Computed values

- CuxAg1−xGaTe2 (x = 0.1) [I-42d], random substitutional alloy: r2SCAN+rVV10 ΔH_mix 2.5 meV atom⁻¹, Ω (regular solution model) 0.111 eV per shared site, ρ 5.97 g/cm3, excess volume relative to Vegard's law 0.0 %
- YAlO3 [Pnma], manganese on the yttrium site: r2SCAN with HSE06 band edges number of unpaired electrons (q = +3) 1, number of unpaired electrons (q = +1) 3, number of unpaired electrons (q = 0) 4, number of unpaired electrons (q = -1) 5, number of unpaired electrons (q = -2) 4
- ZrRhIrSn [I-4m2]: r²SCAN calculated band gap Eg 0.00 eV
- Rb3Y3ZrTe8 [R-3m]: r2SCAN+rVV10 energy above the convex hull 24 meV atom⁻¹, cohesive energy (E_coh) 4.28 eV per atom, ρ 4.75 g/cm3, formation energy E_f calculated with spin–orbit coupling (SOC) -1.508 eV per atom
- 1L-PbO/1L-PdS2: HSE06 with r2SCAN's spin-orbit shift calculated energy gap of the bottom layer 2.21 eV, calculated energy gap of the top layer 3.56 eV
- Mo0.5W0.5S2 on ZrS2: HSE06 with r2SCAN's spin-orbit shift calculated energy gap of the bottom layer 1.981 eV, calculated energy gap of the top layer 2.051 eV
- ScHf4Zr3N8 [R-3m]: r²SCAN Hf–N nearest-neighbor distance 2.24 Å, Sc–N nearest-neighbor distance 2.28 Å, Zr–N nearest-neighbor distance 2.30 Å
- ZrMoO5 [Pnma]: r2SCAN+rVV10 V/N 19.2 Å3/atom
- TiHfCN [Pmm2]: r2SCAN+SOC electronic DOS in a window of about ±0.2 eV centered on the Fermi energy 0.576 states/eV per atom, mean carrier speed at the Fermi energy 2.840 10⁵ m/s
- Ba2YAlO5 [P21/c], temperature: 300 K: r²SCAN frequency at which the normalised accumulated lattice thermal conductivity for 100 nm crystallites reaches 50% 51 cm^-1, frequency at which the normalised accumulated lattice thermal conductivity for 100 nm crystallites reaches 90% 325 cm^-1
- Y4C2As [Cmcm]: r²SCAN ratio of bulk modulus to shear modulus 1.52, P-wave velocity VP 5.89 km s⁻¹, transverse acoustic velocity 3.49 km s⁻¹, vm 3.86 km s⁻¹, θD 421 K, κL,min 0.96 W/(m·K)
- C16H12Cl2CoN8 [P-1]: r2SCAN+rVV10 saturation magnetic polarisation Js 0.081 T
- Mg5HfRh6 [Cmmm]: r²SCAN Hf 5d PDOS at EF (states/eV/Hf atom) 0.27, Rh 4d PDOS at EF (states/eV/Rh atom) 0.45
- Ca2Al2Sn2O9 [Pbcn], vacant calcium site, optimal growth conditions for forming the defect: r2SCAN with HSE06 band edges ΔHf (EF = E_VBM + Eg/2) 3.02 eV
- Sr2Sn [Pnma], antimony on the tin site, optimal growth conditions for forming the defect: r2SCAN with HSE06 band edges ΔHf (EF = E_VBM + Eg/2) -0.09 eV
- LuHBrI [P63mc]: HSE06+D3 calculated Eg^dir 4.416 eV
- Hf4TaC5 [R-3m]: r²SCAN Ta–C nearest-neighbor distance 2.26 Å, Hf–C nearest-neighbor distance 2.29 Å
- Bi2SiO5(100) deposited on SrTiO3(100), lattice match 2: r2SCAN+rVV10 work of separation 1.77 J/m2, shortest distance across the interface 1.94 Å
- Na6TiI8 [R-3m]: r2SCAN+U+rVV10 me* 11.00 m_e
- chalcopyrite-ordered Ga2SbAs: r2SCAN+rVV10 V/N 25.3 Å3/atom
- LiAl7V5S16 [P1]: r2SCAN+rVV10 bulk elastic modulus 80 GPa
- Cr2Pt6B [Fm-3m]: r²SCAN (remark: metallic, and in good metals electrons carry most of the heat) ratio of bulk modulus to shear modulus 4.31, P-wave velocity VP 4.21 km s⁻¹, transverse acoustic velocity 1.77 km s⁻¹, vm 2.00 km s⁻¹, θD 245 K, κL,min 0.73 W/(m·K)
- Hg7S5Te2 [R3m]: Stillinger-Weber (force field) bulk elastic modulus 58 GPa
- K(110) deposited on GeAsSe(001), lattice match 2: r2SCAN+rVV10 shortest distance across the interface 3.15 Å, interface dipole -1.87 eV
- Ag6SiSO8 [I41/amd], manganese on the silver site (4-fold site), 1-in-12 replacement: PBEsol (remark: doubtful: the moment doesn't fit the electron count, so bands are partly filled on this k-mesh) calculated energy separation between the highest filled and lowest empty states 0.000 eV
- Ag2GaAlTe4 [I-4], temperature: 300 K: r2SCAN+rVV10 κL along a in a single 100 nm grain 1.0 W/(m·K), lattice thermal conductivity κL of an individual 100 nm crystallite along the b axis 1.0 W/(m·K), intragrain lattice thermal conductivity along c for a grain size of 100 nm 0.87 W/(m·K)
- Si3Ge(112) [diamond structure (110)]/KLaO2(10-14) heterojunction: r2SCAN+rVV10 with HSE06 band edges valence band offset (film relative to the substrate) 2.56 eV, conduction band offset (film relative to the substrate) -1.75 eV
- InGaSeS [P-3m1]: r2SCAN+rVV10 and r2SCAN wavenumber of the most intense infrared band 262 cm^-1, intensity of the strongest IR band 470 km/mol, sum of IR intensities 783 km/mol, largest ωLO among the polar modes 302 cm^-1
- TeO2(101) covered by Al(001): r2SCAN+rVV10 (remark: the interface didn't stay intact; this method failed its lab check) work of separation 3.08 J/m2, interfacial work of adhesion (bounded above by 2γ of the metal) 2.39 J/m2, contact angle θ 0 °
- Sr4IrO6 [R-3c]: r²SCAN (remark: may be too low, without LO-TO splitting) phonon cutoff frequency 585 cm^-1
- ZrNb2C3 [P-3m1], double counting: fixed, bands: r2scan, kelvin: 600: r2SCAN+DMFT at 600 K with a fixed double counting, paramagnetic band gap of the paramagnetic state from DMFT 0.0 eV, DMFT quasiparticle mass enhancement m*/mb 1.04, coefficient of the T-linear electronic heat capacity per formula unit in DMFT 4.1 mJ/(mol K²), equal-time local moment from DMFT 1.636 μB
- RbSnInBr5Cl [P1]: PBEsol calculated band gap Eg 2.02 eV